| compound | symmetry | case | method | remark | result |
|---|---|---|---|---|---|
| monoclinic Y₂Fe₂B₂C | C2/m, no. 12 | - | DFT (r2SCAN) | - | computed band gap 0.00 eV |
| Cs6CdF8 | R-3 | - | hybrid DFT (HSE06) | - | computed band gap 6.87 eV |
| tetragonal Co₄PtPd₄ | I4/mmm, no. 139 | at the lattice parameters of Co₄PtNi₄ | DFT (PBEsol) | - | density of states within about 0.2 eV of the Fermi level 0.738 states/eV per atom; spin polarisation near the Fermi level -38.86 %; largest spin moment on one atom 1.668 μB |
| tetragonal BaYF₅ | P4/mmm, no. 123 | - | B1WC | - | computed smallest direct gap 8.407 eV |
| Rb2PdAgF6 | I4/mmm | - | DFT (PBEsol) | - | density of states within about 0.4 eV of the Fermi level 0.283 states/eV per atom |
| PbO/MoTe₂ vdW heterojunction | - | - | r2SCAN+rVV10 with HSE06 band edges | this method failed a lab check: barrier for holes | hole barrier from the lower sheet into the upper 0.382 eV |
| ScPt3Al2 | P63/mmc | - | DFT (r2SCAN) | - | elastic constant (C11) 303 GPa; elastic constant (C12) 135 GPa; elastic constant (C13) 107 GPa; elastic constant (C33) 253 GPa; elastic constant (C44) 72.4 GPa |
| Cs2CoCl4 | Pnma | - | r2SCAN+U+rVV10 | - | rms displacement at 298 K (Cs, a) 0.162 Å; rms displacement at 298 K (Cs, b) 0.181 Å; rms displacement at 298 K (Cs, c) 0.200 Å; rms displacement at 298 K (Co, a) 0.144 Å; rms displacement at 298 K (Co, b) 0.149 Å; rms displacement at 298 K (Co, c) 0.146 Å |